First-principles data

Compound	Symmetry	Method	Remark	Energy of mixing from LuY2Fe9 and LuY2Co9 in the R-3m structure [meV/atom]
Co3Fe6Y2Lu	R-3m	N12	doubtful: it includes the strain energy of another functional's geometry	-1.557